Computed values

Compound & Symmetry & Theory & Result \\
\hline
RhPd₈ & #139 & r2SCAN meta-GGA & unit cell volume (18 atoms) 266.1 Å³ \\
In₂Ga₂AlAs₃P₂ & #8 & r2SCAN meta-GGA & unit cell volume 477.0 Å³; number of formula units Z 2; volume per atom 23.85 Å³ \\
Cd2AuAlTe4 & I-42m & r2SCAN+rVV10 & unit cell volume 511.7 Å³; number of formula units Z 2; volume per atom 31.98 Å³ \\
Bi₂ScAlO₆ & #146 & MS1 & unit cell volume (hexagonal axes, 30 atoms) 377.0 Å³ \\